First-principles data

crystal  symmetry  system  theory  result
La2Fe3Co2Ni12  R-3m  -  DFT (r2SCAN)  mass per unit volume 8.43 g/cm3; energy relative to the most stable decomposition products 74 meV atom⁻¹; DOS at E$_F$ 0.67 per eV per atom
AcAl$_3$Ir$_2$  P6/mmm, hexagonal  -  DFT (PBE)  mass per unit volume 10.03 g/cm3; energy relative to the most stable decomposition products 98 meV atom⁻¹; cohesion energy 5.45 eV per atom; DOS at E$_F$ 0.73 per eV per atom
orthorhombic S$_2$Si  Ibam, orthorhombic  -  optB88-vdW  calculated band-gap energy 2.57 eV
ferroelectric NNaO$_2$  -  +0.75% shear deformation between [010] and [100]  DFT (r2SCAN)  mean NN distance 1.555 angstrom; first-shell Na bond distance (max.) 2.550 angstrom